First-principles data

We ran DFT (r2SCAN) on Au2Mg3Zn (space group Cmmm, #65) and found that its total magnetic moment is 0.00 μB per formula unit. When GdScGe (space group I4/mmm) is calculated with DFT-PBEsol, the total magnetic moment is 7.8 μB per formula unit.